Simulation summary

We ran PET-OMAD-S (machine-learned potential) on Ge5SiN8 [I-4] and found that its volume of the unit cell is 307.9 Å³ and its number of formula units Z is 2.

When BaPdPtAu₃ [P-6m2, hexagonal] is calculated with r²SCAN, the volume of the unit cell (Z = 1) is 125.5 Å³.

When TiC2O6 [C2] is calculated with GGA-PBEsol, the volume of the unit cell is 177.2 Å³ and the number of formula units Z is 2.

We ran r²SCAN on CaY₂Te₄ [Fd-3m, cubic] and found that its volume of the unit cell (56 atoms) is 2154 Å³.

When barium trititanate [P-1, triclinic] is calculated with r²SCAN, the volume of the unit cell is 276.1 Å³, the number of formula units Z is 2 and the volume per atom is 12.55 Å³.

We ran PET-OMat-S (machine-learned potential) on CoIn3Sb3 [Fmm2] and found that its volume of the unit cell is 679.8 Å³ and its number of atoms in the cell is 28.

We ran GGA-PBEsol on SrTiNi₂Zn [Amm2, orthorhombic] and found that its volume of the unit cell (Z = 2) is 177.0 Å³ and its volume per atom is 17.70 Å³.

We ran EAM (force field) on Cu₂Co₃ [P-3m1, trigonal] and found that its volume of the unit cell (5 atoms) is 64.52 Å³.

When ferroelectric lithium metaniobate is calculated with TM (remark: doubtful: the cell isn't fully relaxed), the volume of the unit cell (hexagonal axes) is 316.2 Å³ and the number of formula units Z is 6.

We ran r²SCAN on Pd6PbSb [Cm] and found that its volume of the unit cell is 797.6 Å³ and its number of atoms in the cell is 48.

We ran GGA-PBE on CuIn₂ [C2/m, monoclinic] and found that its volume of the unit cell is 129.7 Å³, its number of atoms in the cell is 6 and its volume per atom is 21.61 Å³.

When Ti₂Pt₂TlSb [I-42d, tetragonal] is calculated with r²SCAN, the volume of the unit cell (Z = 4) is 481.2 Å³ and the volume per atom is 20.05 Å³.

We ran r2SCAN+rVV10 on YBi₂Cu₂O₄Te₂ [I4/mmm, tetragonal] and found that its volume of the unit cell is 397.5 Å³ and its number of atoms in the cell is 22.

When Y₃MnO [P4/mbm, tetragonal] is calculated with PET-OMat-S (machine-learned potential), the volume of the unit cell (10 atoms) is 221.5 Å³ and the volume per atom is 22.15 Å³.

When Cs₄AgAuBi₂ [C2/m, monoclinic] is calculated with PBEsol+D3, the volume of the unit cell is 629.7 Å³ and the number of atoms in the cell is 16.

When ZrSb [P213] is calculated with r²SCAN, the volume of the unit cell is 182.6 Å³ and the number of formula units Z is 4.